A Cu-on-Tb antisite in Tb₃CuSnS₇ (P6₃) was studied in r2SCAN with HSE06 band edges, where its no-phonon line energy for hole trapping by the defect in charge state -2 equals 1.28 eV.

L10 NiPt (101) was studied in r2SCAN, where its E_vac − E_F equals 5.14 eV.

Within r2SCAN+rVV10, LuTeAt (Pmmn) is found to have a ⟨V_Bader⟩(Lu) of 15.8 Å3, a ⟨V_Bader⟩(Te) of 44.5 Å3 and a ⟨V_Bader⟩(At) of 52.2 Å3.

Within r2SCAN, TiBe₁₂ (I4/mmm) is found to have a number of interstitial electrons per formula unit of 12.44.

Nb₂Te₃O₁₁ (011) (P2₁2₁2) (terminated by O (out of TeO₂), with O, O, Te, O, TeO (out of TeO₂) and O beneath) was studied in r2SCAN, where its surface energy per unit area equals 0.59 J m-2.

amorphous Ta36Bi14Te50 oxide was studied in r2SCAN+rVV10 (remark: a learned potential made the glass), where its gravimetric density equals 6.792 g cm⁻³, its elastic modulus (E) equals 62.7 GPa, its mean coordination of the cations equals 4.89, its bond length (mean) equals 2.026 Å and its formation energy equals -1.92 eV atom⁻¹.

Within r2SCAN with spin–orbit coupling, BaSr3Bi2O (I4mm) is found to have a spin-orbit-induced spin splitting in the valence band of 0.00 meV and a magnitude of the conduction-band spin splitting of 0.00 meV.

LiGe₂N₃ (Cmc2₁) was studied in r2SCAN, where its rms vibrational amplitude of Li in the a direction at 298 K equals 0.100 Å, its rms displacement of Li along the b axis at 298 K equals 0.094 Å, its r.m.s. amplitude of thermal vibration of Li along the c-axis at T = 298 K equals 0.104 Å, its rms vibrational amplitude of Ge in the a direction at 298 K equals 0.056 Å, its rms displacement of Ge along the b axis at 298 K equals 0.056 Å and its r.m.s. amplitude of thermal vibration of Ge along the c-axis at T = 298 K equals 0.055 Å.

Within r2SCAN with HSE06 band edges, a Li-on-Dy antisite in Li₃DySb₂ (P3̄m1) (in the growth that favours it most) (remark: further charges may be stable) is found to have a formation energy in the 0 charge state with the Fermi level at the valence band maximum of 0.29 eV, a formation energy in the -1 charge state with the Fermi level at the valence band maximum of 0.29 eV and a formation energy in the -2 charge state with the Fermi level at the valence band maximum of 0.32 eV.

Within r2SCAN, Y₄Ni₃Ir (Pmm2) is found to have an unscreened Drude ħω_p of 3.66 eV, a minimum unscreened plasma energy over polarizations of 2.49 eV, a ħω of the lowest plasmon of 13.12 eV, a plasmonic quality factor −ε_1/ε_2 at 633 nm of 0.18, an opaque-surface solar absorptance α_sol of 41 % and a luminous transmittance T_lum for a 10 nm thin film of 22 %.

Within r2SCAN, BiAu3O6 (C2/m) is found to have an rms vibrational amplitude of O in the a direction at 298 K of 0.110 Å, an rms displacement of O along the b axis at 298 K of 0.082 Å and a r.m.s. amplitude of thermal vibration of O along the c-axis at T = 298 K of 0.130 Å.

Within r2SCAN+rVV10 with HSE06 band edges, a NbN (100) contact to monolayer PtSe₂ (remark: this method failed a lab check: a barrier's change between two contacts, against spectra) is found to have a Schottky barrier to the conduction band of 0.629 eV and a Schottky barrier to the valence band of 1.112 eV.